Computed values

When Cl2 Cs5 Sb1 Se4 in Amm2 is calculated with r2SCAN+rVV10, the VBM-referenced center of mass of the occupied Se 4p partial DOS is -1.06 eV, the Cl 3p PDOS per atom integrated over occupied states is 5.8 and the VBM-referenced center of mass of the occupied Cl 3p partial DOS is -2.17 eV.
When a neutral calcium monovacancy in Ag1 Au2 Ca6 in Immm (8l site at (0, 0.19, 0.25), under Ca-rich conditions) is calculated with r²SCAN, the E_f (unrelaxed) is 1.44 eV and the total moment difference (final − initial) is 0.0 μB.